GaAl₅N₆ in Cm, neutral aluminum vacancy (site 5 of 5), vs. pure elements, 36 atoms/cell | PBE+D3(BJ) (remark: doubtful: it includes the strain energy of another functional's geometry) | ΔEf: 9.5 eV
Hf₄S₂Se₃Te₃ in P3m1, neutral tellurium vacancy (site 2 of 3), vs. pure elements, 36 atoms/cell | MACE-MPA-0 (machine-learned potential) (remark: doubtful: it includes the strain energy of another functional's geometry) | ΔEf: 2.0 eV
Si₅C in I4̄m2, neutral carbon vacancy, silicon-rich, 30 atoms/cell | RPBE (remark: doubtful: it includes the strain energy of another functional's geometry) | ΔEf: 2.1 eV
GaAs in I4̄m2, neutral arsenic vacancy, As-rich chemical potentials, 32 atoms per supercell, biaxial ε∥ = -3% in (001) | DFT-PBE (remark: doubtful: it includes the strain energy of another functional's geometry) | ΔEf: 2.1 eV
K4ZnAs2 in R-3m, neutral K vacancy (9-fold site), 28-atom cell, from the pure elements | PBE+D3(BJ) (remark: doubtful: it includes the strain energy of another functional's geometry) | ΔEf: 1.9 eV
SrCu₂As₂ in I4/mmm, neutral interstitial nitrogen, vs. pure elements, 25 atoms/cell | PET-OMAD-S (machine-learned potential) | ΔEf: 2.2 eV
Ir, neutral interstitial oxygen, vs. pure elements, 27 atoms/cell | DFT-PBE (remark: doubtful: it includes the strain energy of another functional's geometry) | ΔEf: 5.6 eV
WMoAl10 in P312, neutral W-on-Al antisite (site 3 of 5), 36-atom cell, from the pure elements | DFT-PBE | ΔEf: 1.1 eV